DFT results

| Crystal | Symmetry | Case | Theory | Result | experimental value |
|---|---|---|---|---|---|
| alarsite (AlAsO4) | - | temperature: 300 | Boltzmann equation in the hybrid HSE06 | average κL at room temperature (HSE06, BTE) 3.85 W/(m·K); smallest principal value of the HSE06 BTE lattice thermal conductivity tensor at room temperature 2.90 W/(m·K); ratio of largest to smallest principal lattice thermal conductivity at room temperature from the phonon Boltzmann equation at the HSE06 level 1.99; average fractional linewidth Γ/ω at room temperature from the HSE06 phonon BTE 2.34 %; HSE06 BTE fraction of phonon thermal conductivity arising from intermode tunneling at room temperature 12.30 % | - |
| c-BN | - | temperature: 300, grain: 20 | Boltzmann equation in the hybrid HSE06 | average κL at room temperature (HSE06, BTE) 971.21 W/(m·K); smallest principal value of the HSE06 BTE lattice thermal conductivity tensor at room temperature 971.21 W/(m·K); ratio of largest to smallest principal lattice thermal conductivity at room temperature from the phonon Boltzmann equation at the HSE06 level 1.00; average fractional linewidth Γ/ω at room temperature from the HSE06 phonon BTE 0.04 %; HSE06 BTE fraction of phonon thermal conductivity arising from intermode tunneling at room temperature 0.17 %; average lattice thermal conductivity at room temperature for a grain size of 20 nm (HSE06) 69.1 W/(m·K) | thermal conductivity = 7.4 W/(cm K) (zincblende) |
| ferroelectric NbLiO3 | R3c | temperature: 300 | Boltzmann equation in the hybrid HSE06 | average κL at room temperature (HSE06, BTE) 4.03 W/(m·K); smallest principal value of the HSE06 BTE lattice thermal conductivity tensor at room temperature 3.57 W/(m·K); ratio of largest to smallest principal lattice thermal conductivity at room temperature from the phonon Boltzmann equation at the HSE06 level 1.39; average fractional linewidth Γ/ω at room temperature from the HSE06 phonon BTE 3.50 %; HSE06 BTE fraction of phonon thermal conductivity arising from intermode tunneling at room temperature 12.00 % | thermal conductivity = 4.6 W/(m K) |
| hexagonal Li2O2 | - | temperature: 300 | Boltzmann equation in the hybrid HSE06 | average κL at room temperature (HSE06, BTE) 4.97 W/(m·K); smallest principal value of the HSE06 BTE lattice thermal conductivity tensor at room temperature 4.41 W/(m·K); ratio of largest to smallest principal lattice thermal conductivity at room temperature from the phonon Boltzmann equation at the HSE06 level 1.19; average fractional linewidth Γ/ω at room temperature from the HSE06 phonon BTE 5.30 %; HSE06 BTE fraction of phonon thermal conductivity arising from intermode tunneling at room temperature 13.00 % | - |
| Be3TeSe2 | Cc | temperature: 300 | Boltzmann equation in the hybrid HSE06 | average κL at room temperature (HSE06, BTE) 42.71 W/(m·K); smallest principal value of the HSE06 BTE lattice thermal conductivity tensor at room temperature 39.10 W/(m·K); ratio of largest to smallest principal lattice thermal conductivity at room temperature from the phonon Boltzmann equation at the HSE06 level 1.16; average fractional linewidth Γ/ω at room temperature from the HSE06 phonon BTE 0.21 %; HSE06 BTE fraction of phonon thermal conductivity arising from intermode tunneling at room temperature 0.30 % | - |